Sr2GaSbAs (space group P21/m, No. 11) was studied in r2SCAN+rVV10, where its density of states at the Fermi energy including spin-orbit interaction equals 0.43 per eV per atom.
Within DFT-r2SCAN, Hf2Cu3Au (space group P4mm, No. 99) is found to have a density of states at the Fermi energy including spin-orbit interaction of 0.33 per eV per atom.
LiTi2CoIr2Al2 (space group P-4m2) was studied in DFT-r2SCAN, where its density of states at the Fermi energy including spin-orbit interaction equals 0.58 per eV per atom and its SOC-corrected cohesive energy equals 5.27 eV atom⁻¹.
Pt5Ag7 (space group Pm, No. 6) was studied in DFT-r2SCAN, where its density of states at the Fermi energy including spin-orbit interaction equals 0.42 per eV per atom.